{"formula": "La2(C4O4)(SO4)2·4H2O", "sg": "P2_1/c", "xc": "r²SCAN+rVV10", "mean net atomic charge of La from Bader analysis [e]": 2.36, "mean net atomic charge of H from Bader analysis [e]": 0.63, "mean net atomic charge of C from Bader analysis [e]": 0.89, "mean net atomic charge of S from Bader analysis [e]": 4.10, "mean net atomic charge of O from Bader analysis [e]": -1.34}
{"formula": "Ca8Mg2Ir", "sg": "C2/m", "xc": "r2SCAN", "mean net atomic charge of Ca from Bader analysis [e]": 1.11, "mean net atomic charge of Mg from Bader analysis [e]": -2.55, "mean net atomic charge of Ir from Bader analysis [e]": -3.77}
{"formula": "Ti3Bi", "sg": "P2_1/m", "xc": "r2SCAN", "mean net atomic charge of Ti from Bader analysis [e]": 0.48, "mean net atomic charge of Bi from Bader analysis [e]": -1.45}
{"formula": "HfVTe4", "sg": "P2/m", "xc": "r²SCAN+rVV10", "mean net atomic charge of Hf from Bader analysis [e]": 1.75, "mean net atomic charge of V from Bader analysis [e]": 1.16, "mean net atomic charge of Te from Bader analysis [e]": -0.73}
{"formula": "Sm2SCl4", "sg": "C2/c", "xc": "r2SCAN", "mean net atomic charge of Sm from Bader analysis [e]": 2.10, "mean net atomic charge of S from Bader analysis [e]": -1.23, "mean net atomic charge of Cl from Bader analysis [e]": -0.74}
{"formula": "MgPt2Zn", "sg": "P4/mmm", "xc": "r2SCAN", "mean net atomic charge of Mg from Bader analysis [e]": 1.64, "mean net atomic charge of Pt from Bader analysis [e]": -1.08, "mean net atomic charge of Zn from Bader analysis [e]": 0.52}
{"formula": "Rb5IO6", "sg": "C2/m", "xc": "r2SCAN", "mean net atomic charge of Rb from Bader analysis [e]": 0.84, "mean net atomic charge of I from Bader analysis [e]": 3.51, "mean net atomic charge of O from Bader analysis [e]": -1.29}
{"formula": "YInSnCl6", "sg": "P312", "xc": "r²SCAN+rVV10", "mean net atomic charge of Y from Bader analysis [e]": 2.17, "mean net atomic charge of In from Bader analysis [e]": 0.85, "mean net atomic charge of Sn from Bader analysis [e]": 1.36, "mean net atomic charge of Cl from Bader analysis [e]": -0.73}
{"formula": "Zr4PtAu", "sg": "P4/mcc", "xc": "r2SCAN", "mean net atomic charge of Zr from Bader analysis [e]": 0.92, "mean net atomic charge of Pt from Bader analysis [e]": -1.98, "mean net atomic charge of Au from Bader analysis [e]": -1.72}
{"formula": "Ca7Al10", "sg": "R-3m", "xc": "r2SCAN", "mean net atomic charge of Ca from Bader analysis [e]": 1.27, "mean net atomic charge of Al from Bader analysis [e]": -0.89}
{"formula": "YMg2Ni2", "sg": "I4/mmm", "xc": "r2SCAN", "mean net atomic charge of Y from Bader analysis [e]": 1.68, "mean net atomic charge of Mg from Bader analysis [e]": 1.40, "mean net atomic charge of Ni from Bader analysis [e]": -2.24}
{"formula": "MnTiN2", "sg": "I41/amd", "xc": "r2SCAN", "mean net atomic charge of Mn from Bader analysis [e]": 1.43, "mean net atomic charge of Ti from Bader analysis [e]": 1.97, "mean net atomic charge of N from Bader analysis [e]": -1.70}